Simulation summary

At the r²SCAN level, TiRu2MoN4 (No. 164) shows a unit cell volume of 79.69 Å³, a number of formula units Z of 1 and a volume per atom of 9.962 Å³. According to r²SCAN, Fe2Pd2Al (No. 166) has a unit cell volume (hexagonal axes) of 204.5 Å³ and a number of atoms in the cell of 15. According to r²SCAN+rVV10, zinc hydroxyfluoride (No. 186) has a unit cell volume (8 atoms) of 79.76 Å³. At the TPSS level, RuPdInGa (No. 47) shows a unit cell volume of 62.03 Å³, a number of formula units Z of 1 and a volume per atom of 15.51 Å³. At the PET-MAD-S 1.6 (machine-learned potential) level, Ca2BiI (No. 166) shows a unit cell volume (hexagonal axes, Z = 3) of 426.2 Å³. According to PBE, Pr2CoGa8 (No. 123) has a unit cell volume (11 atoms) of 215.5 Å³ and a volume per atom of 19.59 Å³. According to PBEsol, Sc2InS (R-3m) has a unit cell volume (hexagonal axes, 12 atoms) of 242.5 Å³. According to r²SCAN+rVV10, Nb5VC6 (No. 164) has a unit cell volume of 129.9 Å³, a number of formula units Z of 1 and a volume per atom of 10.83 Å³. According to PET-OMAD-S (machine-learned potential), rhodium (No. 166) has a unit cell volume (hexagonal axes) of 121.3 Å³, a number of atoms in the cell of 9 and a volume per atom of 13.48 Å³. According to PBEsol, Al4NP2As (Pmm2) has a unit cell volume of 142.5 Å³ and a number of atoms in the cell of 8. According to r²SCAN, ordered ZrZnIn0.5Ga0.5 (No. 187) has a unit cell volume of 109.8 Å³ and a number of atoms in the cell of 6. At the AM05 level, nickel germanide (No. 194) shows a unit cell volume (4 atoms) of 54.18 Å³. According to r²SCAN, MgCrF6 (No. 148) has a unit cell volume (hexagonal axes, 24 atoms) of 288.5 Å³. According to HSE06, Sr2Nb2O7 (C2/m) has a unit cell volume (22 atoms) of 391.0 Å³. According to PBE+D3(BJ), niobium disulfide (No. 166) has a unit cell volume (hexagonal axes) of 169.5 Å³ and a number of atoms in the cell of 9. According to mBEEF, Ta6WPd (I4/mmm) has a unit cell volume of 267.0 Å³ and a number of atoms in the cell of 16.